formula; case; functional; remark; result
amorphous Zr2Al2O7; Ag on Al's site, mean over sites; HSE06; "this method failed its lab check; a learned potential made the glass"; effective U for charge state -1 0.48 eV
non-crystalline SiO2; Fe_Si center, avg. over sites; HSE06; "this method failed its lab check; a learned potential made the glass; HSE06 spreads holes too much in silica"; "effective U for charge state 0 1.94 eV; effective U for charge state -1 4.54 eV"
amorphous MgAl2O4; interstitial O, mean over sites; HSE06; "this method failed its lab check; a learned potential made the glass"; "effective U for charge state 0 1.32 eV; effective U for charge state -1 -0.02 eV"
non-crystalline GeO2; H_i center, avg. over sites; HSE06; "this method failed its lab check; a learned potential made the glass"; effective U for charge state 0 -0.47 eV
non-crystalline In2O3; holes trapped by the film itself, avg. over sites; HSE06; "this method failed its lab check; a learned potential made the glass"; effective U for charge state +1 -1.03 eV
non-crystalline Al2O3; Sn_Al center, avg. over sites; HSE06; "this method failed its lab check; a learned potential made the glass"; effective U for charge state 0 -0.45 eV
amorphous Ta2O5; Sb on Ta's site, mean over sites; HSE06; "this method failed its lab check; a learned potential made the glass"; effective U for charge state -1 -1.28 eV
amorphous Si2N2O; interstitial Fe, mean over sites; HSE06; "this method failed its lab check in oxides; a learned potential made the glass"; effective U for charge state +1 0.81 eV